Compound	Space group	Theory	Remark	Result
NiTe2O5	Pnma, orthorhombic	r²SCANh	-	net magnetic moment 0.00 μB/formula unit
NiCuLuO4	C2/c, monoclinic	DFT-r2SCAN	-	magnetic moment 0.00 μB/formula unit
Ge2S4F	C2/c, monoclinic	r²SCAN+rVV10	-	total magnetic moment per formula unit 0.00 Bohr magnetons
TiCu2Se3	C2/m, monoclinic	DFT-r2SCAN	-	magnetic moment per formula unit 0.00 μB
Mo3O9·H2O	Cm, monoclinic	DFT-r2SCAN	-	total magnetic moment per formula unit 0.00 μB
Cs2Ga2Te3S	C2/c	DFT-HSE06	-	net moment per formula unit 0.00 μB
Ir4Sc3Lu	Im-3m, cubic	DFT-r2SCAN	-	total magnetic moment per formula unit 0.00 Bohr magnetons
TiEu2O3Br	P4/nmm, tetragonal	DFT-PBE	-	net magnetic moment 0.93 μB/formula unit
VAl2O5	Cmcm, orthorhombic	DFT-HSE06	the magnetic order is undecided	magnetic moment 1.00 μB per formula unit
AlCr(BO3)2	R-3	DFT-PBE	-	magnetic moment 3.0 μB/formula unit
BeCaLi2F6	F222, orthorhombic	r²SCAN0	-	net moment 0.00 μB/formula unit
Ti4Li2NaO8	P-4m2, tetragonal	DFT-r2SCAN	-	total spin moment per formula unit 0.00 μB
WZrTeO8	P2, monoclinic	DFT-r2SCAN	-	total magnetic moment 0.00 μB per formula unit
InAsSe	Pnma, orthorhombic	DFT-HSE06	-	net moment per formula unit 0.00 μB
MoVS2Se2	Cm, monoclinic	vdW-DF-cx	another spin order may be lower	total spin moment 0.81 μB/formula unit
Tc2TiPa	Fm-3m, cubic	DFT-r2SCAN	-	net magnetic moment 0.00 μB/formula unit